DFT results

1. C₄H₆ (C2/m, no. 12), -0.75% biaxial strain parallel to (001): SCC-DFTB+LJ (tight binding) (remark: doubtful) electron effective mass m* 3.71 m0
2. B5 Cu1 Lu1 O10 (Ibam, no. 72): r2SCAN electron effective mass m* 42.00 m0